Computed values

W5Mo in Cmmm | PET-OMat-S (machine-learned potential) | volume of the unit cell (12 atoms) 193.3 Å³
cubic Mo3NiPtN in P213, cubic | DFT (r2SCAN) | cell volume 304.3 Å³ | number of atoms in the cell 24
CoRhAs2 in Pmn21 | DFT (PBEsol) | volume of the unit cell 113.5 Å³ | number of atoms in the cell 8 | volume per atom 14.18 Å³
Al4SnGeTe2 in I-4 | DFT (PBEsol) | unit cell volume 452.4 Å³ | number of formula units Z 2 | volume per atom 28.27 Å³